Task: estimate the DFT-PBEsol result for ZrTiFe2 (P4/mmm).
Answer: volume of the conventional unit cell 55.32 Å³ and number of atoms in the cell 4

Q: What does DFT (r2SCAN) give for TlAg7Cr8Zr8S32 (Fmm2)?
A: The cell volume (224 atoms) is 4682 Å³.

Task: estimate the DFT (r2SCAN) result for Hf2Cu7 (C2/m).
Answer: volume of the unit cell (Z = 2) 243.2 Å³ and volume per atom 13.51 Å³

Task: estimate the DFT (LDA) result for Ru2Co5Ni (I4/mmm).
Answer: cell volume V (16 atoms) 170.7 Å³

Task: estimate the r2SCAN+rVV10 result for TlCrSn2Se6 (P-31m).
Answer: unit cell volume 299.5 Å³ and number of atoms in the cell 10

Task: estimate the r2SCAN+D3(BJ) result for Ti3S4Te2 (P3m1).
Answer: unit cell volume (Z = 1) 195.3 Å³

Task: estimate the DFT-PBE result for marcasite-type cobalt ditelluride.
Answer: cell volume 132.1 Å³, number of atoms in the cell 6 and volume per atom 22.01 Å³

Q: What does hybrid DFT (HSE06) give for GdI3O9 (P21/c)?
A: The volume of the conventional unit cell is 832.0 Å³ and the number of formula units Z is 4.

Task: estimate the HSE12s result for VWAuPt (Pmmm).
Answer: unit cell volume 59.79 Å³, number of formula units Z 1 and volume per atom 14.95 Å³

Q: What does r2SCAN+SOC give for BaCu2Si (P63/mmc)?
A: The unit cell volume is 169.8 Å³ and the number of atoms in the cell is 8.

Task: estimate the DFT-PBEsol result for NbTiGe (I4/mmm).
Answer: unit cell volume 191.9 Å³ and number of atoms in the cell 12

Q: What does r2SCAN+D3(BJ) give for AlB3P4 (C2/m)?
A: The conventional cell volume (32 atoms) is 521.5 Å³ and the volume per atom is 16.30 Å³.

Task: estimate the DFT-PBEsol result for Sn2GeSiO8 (Cmmm).
Answer: unit cell volume 248.7 Å³ and number of atoms in the cell 24

Task: estimate the DFT (r2SCAN) result for Tl2AgCuI4 (I-42m).
Answer: volume of the conventional unit cell 531.8 Å³ and number of formula units Z 2

Task: estimate the DFT (r2SCAN) result for V18Si18As17Te (Cmm2).
Answer: unit cell volume 1554 Å³, number of formula units Z 2 and volume per atom 14.39 Å³

Task: estimate the DFT-PBEsol result for HfTaWN3 (Imm2).
Answer: cell volume 127.9 Å³ and number of formula units Z 2

Q: What does TM give for IrPt (P4/nmm)?
A: The volume of the unit cell is 58.32 Å³, the number of atoms in the cell is 4 and the volume per atom is 14.58 Å³.

Task: estimate the LAK result for simple cubic barium bismuth oxide.
Answer: unit cell volume (Z = 1) 85.85 Å³

Task: estimate the rev-vdW-DF2 result for HfTe (I41md).
Answer: unit cell volume (Z = 4) 190.3 Å³

Q: What does r2SCAN+rVV10 give for Sr2CaF6 (P3112)?
A: The cell volume V (Z = 3) is 406.1 Å³.

Q: What does DFT-PBEsol give for W3Se4 (R-3)?
A: The cell volume V (hexagonal axes) is 868.8 Å³ and the number of formula units Z is 6.

Q: What does DFT (r2SCAN) give for ε-copper(I) antimonide?
A: The cell volume V is 116.8 Å³ and the number of formula units Z is 2.

Task: estimate the DFT (r2SCAN) result for Ni11Si5 (Pm-3m).
Answer: unit cell volume 168.9 Å³ and number of atoms in the cell 16

Q: What does DFT-PBEsol give for GeNb2SiSb2 (P-4m2)?
A: The unit cell volume is 109.6 Å³ and the number of formula units Z is 1.

Task: estimate the DFT-PBE result for MgAg2In (Fm-3m).
Answer: volume of the unit cell (Z = 4) 309.7 Å³

Q: What does DFT-PBE give for HfNbN2 (P-6m2)?
A: The unit-cell volume is 44.70 Å³ and the number of atoms in the cell is 4.

Q: What does DFT (r2SCAN) give for ZrPdGe (Pnma)?
A: The cell volume (Z = 4) is 205.6 Å³.

Q: What does r2SCANh give for Zn2SiS4 (I-4)?
A: The volume of the conventional unit cell is 280.6 Å³ and the number of atoms in the cell is 14.

Task: estimate the DFT-PBE result for CsAu3Sn4 (P-3m1).
Answer: volume of the conventional unit cell (Z = 1) 236.2 Å³

Task: estimate the DFT-PBEsol result for Ir2GaBi (P-6m2).
Answer: cell volume V 74.83 Å³, number of formula units Z 1 and volume per atom 18.71 Å³

Task: estimate the DFT (r2SCAN) result for ZrRe2 (Fd-3m).
Answer: unit cell volume (Z = 8) 417.1 Å³

Q: What does DFT-PBEsol give for Pd4PtS (C2/m)?
A: The conventional cell volume is 173.4 Å³ and the number of formula units Z is 2.